{"compound": "intermetallic YRhInAl₄", "space_group": "P4/mmm, tetragonal", "method": "SevenNet-l3i5 (machine-learned potential)", "volume of the conventional unit cell [Å³]": 133.9, "number of atoms in the cell": 7}
{"compound": "PdAsTe", "space_group": "P2₁3, cubic", "method": "r2SCAN", "volume of the conventional unit cell [Å³]": 258.2, "number of formula units Z": 4}
{"compound": "KSr15Ir8Ta8O48", "space_group": "P1", "method": "r2SCAN", "volume of the conventional unit cell [Å³]": 1009, "number of formula units Z": 1}
{"compound": "Zn3MnVN4", "space_group": "P21", "method": "r2SCAN", "volume of the conventional unit cell [Å³]": 871.9, "number of atoms in the cell": 72}
{"compound": "intermetallic Be₂Au", "space_group": "Fd-3m, cubic", "method": "r2SCAN", "volume of the conventional unit cell [Å³]": 262.5, "number of formula units Z": 8}
{"compound": "intermetallic Mg₅Cu₆Zn", "space_group": "Immm, orthorhombic", "method": "r2SCAN", "volume of the conventional unit cell (Z = 2) [Å³]": 352.3, "volume per atom [Å³]": 14.68}
{"compound": "intermetallic Mo₂Pt₃Ag₃", "space_group": "Amm2, orthorhombic", "method": "MACE-MPA-0 (machine-learned potential)", "volume of the conventional unit cell [Å³]": 261.7, "number of formula units Z": 2}
{"compound": "K₄Fe₃GaO₈ (potassium iron gallium oxide)", "space_group": "Cc, monoclinic", "method": "r²SCAN+U", "volume of the conventional unit cell [Å³]": 971.5, "number of atoms in the cell": 64, "volume per atom [Å³]": 15.18}
{"compound": "HgAt", "space_group": "Fm-3m, cubic", "method": "LAK", "volume of the conventional unit cell (8 atoms) [Å³]": 319.5}
{"compound": "intermetallic BaHg₃", "space_group": "Pm-3m, cubic", "method": "r2SCAN", "volume of the conventional unit cell [Å³]": 125.0, "number of formula units Z": 1}
{"compound": "Cs3Ag2Cl3Br2", "space_group": "I4/mmm", "method": "PBEsol", "volume of the conventional unit cell [Å³]": 706.6, "number of formula units Z": 2}
{"compound": "titanium orthosilicate (TiSiO₄)", "space_group": "Cmmm, orthorhombic", "method": "PBE+U", "volume of the conventional unit cell [Å³]": 112.7, "number of atoms in the cell": 12, "volume per atom [Å³]": 9.394}
{"compound": "InGeTe₃", "space_group": "R-3, rhombohedral", "method": "MACE-MPA-0+D3(BJ) (machine-learned potential)", "volume of the conventional unit cell (hexagonal axes, 30 atoms) [Å³]": 913.0}
{"compound": "Ta3Ni4Ga5", "space_group": "P-43m", "method": "r²SCAN+rVV10", "volume of the conventional unit cell [Å³]": 184.1, "number of formula units Z": 1}
{"compound": "ScCdInO4", "space_group": "Imma", "method": "MACE-MPA-0 (machine-learned potential)", "volume of the conventional unit cell [Å³]": 390.6, "number of atoms in the cell": 28}
{"compound": "SbVSe4", "space_group": "P63/mmc", "method": "PBE+D3(BJ)", "volume of the conventional unit cell [Å³]": 264.6, "number of formula units Z": 2}